Calculated properties

According to r2SCAN, In2LaPt2 (I4/mmm, No. 139) has an ω_p of 5.40 eV, an rms Fermi velocity ⟨v_F²⟩^(1/2) of 6.19 ×10⁵ m/s, a λ × ρ_0 of 11.0 ×10⁻¹⁶ Ω m², a lowest Drude plasma frequency of 4.69 eV, a maximum plasma energy ħω_p of 5.71 eV and a figure of merit ρλ along the optimal transport axis of 9.62 ×10⁻¹⁶ Ω m².

According to r2SCAN, Cl4CuLi3 (I-42m, No. 121) has a frequency of the lowest Γ-point optical mode (negative values denote imaginary frequencies) of 71.46 cm⁻¹, a mean high-frequency relative permittivity of 2.766, a static refractive index n(0) averaged over directions of 1.663 and a linear birefringence (e-ray index minus o-ray index) of -0.002.

According to r2SCAN, Eu3(SeO3)2Cl2 (C2) has a first-neighbor distance r(Se–O) of 1.68 Å, a first-neighbor distance r(Eu–O) of 2.47 Å and a first-neighbor distance r(Eu–Cl) of 3.01 Å.

At the HSE06+SOC level, electrons as charge carriers in I4O12Ti (P-1, No. 2) shows a S at carrier concentration 1e+18 cm⁻³ and T = 600 K of -594 μV/K, a S at carrier concentration 1e+19 cm⁻³ and T = 600 K of -397 μV/K, a S at carrier concentration 1e+20 cm⁻³ and T = 600 K of -215 μV/K and a S at carrier concentration 1e+21 cm⁻³ and T = 600 K of -93 μV/K.

According to r2SCAN, P2Ru3Ti (Pmc2_1, No. 26) has an ε_2^inter(3 eV) of 20 and an ε_2^inter(5 eV) of 11.

According to r2SCAN, B12ScY (P4/mmm, No. 123) has an Y 4d projected DOS at the Fermi level (states/eV per Y atom) of 0.37, a Sc 3d projected DOS at the Fermi level (states/eV per Sc atom) of 0.96 and a B 2p projected DOS at the Fermi level (states/eV per B atom) of 0.056.

According to DD-RSH-CAM, a vacancy on the Ag sublattice (V_Ag) in Ag2ErSe4Tb (Cmm2, No. 35) (remark: 4f levels left out) has a (1-/0) level relative to the valence band maximum of 0.02 eV and a (1-/0) level's depth below the conduction band minimum of 2.03 eV.

At the r2SCAN+rVV10 level, InORb3S2 (C2/m, No. 12) shows a first-neighbor distance r(In–O) of 2.12 Å, a first-neighbor distance r(In–S) of 2.44 Å, a first-neighbor distance r(Rb–O) of 2.89 Å and a first-neighbor distance r(Rb–S) of 3.19 Å.

At the r2SCAN+rVV10 level, C2H7NO3S (P21/c) shows a ⟨V_Bader⟩(C) of 8.4 Å³, a ⟨V_Bader⟩(H) of 4.3 Å³, a ⟨V_Bader⟩(O) of 16.7 Å³, a ⟨V_Bader⟩(N) of 12.1 Å³ and a ⟨V_Bader⟩(S) of 5.1 Å³.

According to r2SCAN, UPd2Al3 (P6/mmm) has a site magnetic moment (max.) of 2.43 μ_B, a volume magnetization μ_0M of 0.00 T, an abs(P(E_F)) of 0.00 % and a ferromagnetic stabilization energy relative to the lowest competing magnetic order of -53 meV per magnetic atom. When it is measured, the ordered moment is 0.85 μB (hexagonal, for U).

According to WC, the (100) surface of MgYSc (P4/nmm) (8.4 Å film) has a N(E) within ~0.2 eV of E_F of 1.391 states/eV per atom.

At the r2SCAN with HSE06 band edges level, Al on Ge's site in Ag4HgGe2S7 (Cc) (site 4a at 0.35 0.33 0.78, in the growth that favours it most) shows a formation energy at the VBM for charge state +1 of 1.01 eV, a formation energy at the VBM for charge state 0 of 1.02 eV and a formation energy at the VBM for charge state -1 of 1.11 eV.